- SnCa2Se3 (Immm): HSE06 theoretical least direct gap 1.75 eV, theoretical band gap with spin-orbit coupling 1.64 eV, theoretical least direct gap with spin-orbit coupling 1.69 eV
- NiSr2Ge (R3m): r²SCAN+rVV10 colour CIELAB (L*) 71, colour CIELAB (a*) 10, colour CIELAB (b*) -2, colour CIELAB (C*) 10
- Cu2CaSrAs2 (P-3m1): r2SCAN theoretical least direct gap 0.72 eV
- B33 PdZr: r2SCAN electrons per atom (filled shells, Zr 4d) 2.9, band centre from the Fermi level (filled shells, Zr 4d) -2.35 eV, electrons per atom (filled shells, Pd 4d) 9.1, band centre from the Fermi level (filled shells, Pd 4d) -4.07 eV
- CaSn0.75Zr0.25O3 (Pnma), disordered solid solution: r2SCAN mixing energy -2.5 meV/atom, interaction parameter -0.068 eV per shared site, density 5.31 g/cm³, volume above Vegard's law 0.1 %
- Th2Rb2S5 (Cmce), T/K = 600: r²SCAN+rVV10 frequency below which heat is carried (50%) 35 cm-1, frequency below which heat is carried (90%) 112 cm-1
- La3Pd7Ag2 (R-3m): r2SCAN states at the Fermi level per eV per atom of its element (La 5d) 0.66, states at the Fermi level per eV per atom of its element (La 4f) 0.078, states at the Fermi level per eV per atom of its element (Pd 4d) 0.18, states at the Fermi level per eV per atom of its element (Ag 4d) 0.045
- ZnCa2AsP (Cmc2_1): r2SCAN elastic constant (C44) 33.6 GPa, elastic constant (C55) 44.2 GPa, elastic constant (C66) 43.4 GPa
- In5La3 (Cmcm), (110) surface plane, top layer In, then In and 2 La: r2SCAN surface energy 0.88 J/m2
- Mn0.25Zn0.75Pd (P4/mmm), disordered solid solution: r2SCAN mixing energy 11.1 meV/atom, interaction parameter 0.118 eV per shared site, density 9.92 g/cm³, volume above Vegard's law 0.3 %
- CuSr (R-3m): r²SCAN+rVV10 volume 30.6 Å³/atom
- rhombohedral AlBiO3 (R3c), (01-12) surface plane: r2SCAN surface energy 0.88 J/m2
- CaBa2Se3 (P-3m1): r²SCAN+rVV10 highest phonon frequency 233 cm-1, highest longitudinal phonon frequency at gamma 233 cm-1, mean phonon frequency 114 cm-1, Debye temperature of the mean phonon frequency 219 K, widest phonon gap 0 cm-1, zero point energy 21.2 meV/atom
- Ho2CTe (P63/mmc): r²SCAN+rVV10 formation energy -1.14 eV/atom
- YbK6Br8 (Fm-3m): r²SCAN+rVV10 nearest neighbours (Yb–Br) 2.91 Å, nearest neighbours (K–Br) 3.25 Å
- Ge2TeSe (R-3m): r²SCAN+SOC (remark: The undoped crystal's own electrons and holes change the coefficient by 10 μV/K or more up to 10¹⁸ per cm³ at 600 K and up to 10¹⁹ at 900 K, and the second set's often at heavier doping and lower temperature too. Those values hang on the gap, and on giving electrons and holes the same relaxation time. r2SCAN usually makes a gap too narrow. HSE06 gives these bands a gap of 0.44 eV) undoped Seebeck coefficient (a, 300 K) 144 μV/K, undoped Seebeck coefficient (a, 600 K) 74 μV/K, undoped Seebeck coefficient (a, 900 K) 32 μV/K, undoped Seebeck coefficient (c, 300 K) 274 μV/K, undoped Seebeck coefficient (c, 600 K) 126 μV/K, undoped Seebeck coefficient (c, 900 K) 73 μV/K
- HgAg2GeS4 (Pc): HSE06 volume 23.4 Å³/atom
- ZnCd3O4 (P-43m), (110) plane strained biaxially by -1%: MACE-MPA-0+D3(BJ) (machine-learned potential) volume 15.2 Å³/atom
- TaMoN2 (Pmm2), Pmm2 order with 33% unlike pairs: LAK (remark: doubtful: it includes the strain energy of another functional's geometry) energy relative to the Pmm2 order with 17% unlike pairs -0.170 meV/atom
- Co4Y3 (Immm): r2SCAN nearest neighbours (Co–Co) 2.24 Å, nearest neighbours (Y–Co) 2.87 Å
- FeCdCaF6 (P4_2nm): r²SCAN+U other spins edge below the valence band top 1.90 eV, other spins edge above the conduction band bottom 0.18 eV
- PaMn2O6 (I4/mmm): r²SCAN+U mean Bader charge (Mn) 1.91 e, mean Bader charge (Pa) 3.07 e, mean Bader charge (O) -1.15 e
- GaLu3O6 (R-3), temperature: 300, mass of: O, mass: 58.7: Boltzmann equation in r²SCAN, with O's mass set to 58.7 mean lattice thermal conductivity at 300 K by the Boltzmann equation in r2SCAN, with one element's mass changed 6.35 W/(m K), lattice thermal conductivity in its best direction at 300 K by the Boltzmann equation in r2SCAN, with one element's mass changed 6.59 W/(m K), lattice thermal conductivity in its worst direction at 300 K by the Boltzmann equation in r2SCAN, with one element's mass changed 5.87 W/(m K), ratio of the best direction's lattice thermal conductivity to the worst's at 300 K by the Boltzmann equation in r2SCAN, with one element's mass changed 1.12, mean lattice thermal conductivity with one isotope of each element at 300 K by the Boltzmann equation in r2SCAN, with one element's mass changed 6.36 W/(m K), mean width of the phonons, as a share of their frequency, at 300 K by the Boltzmann equation in r2SCAN, with one element's mass changed 1.45 %
- Pd5BaP2 (Immm): r2SCAN plasma frequency 3.49 eV, rms Fermi velocity 3.52 ×10⁵ m/s, resistivity times mean free path 16.4 ×10⁻¹⁶ Ω m², lowest plasma frequency 2.27 eV, highest plasma frequency 4.52 eV, resistivity times mean free path along best axis 10.8 ×10⁻¹⁶ Ω m²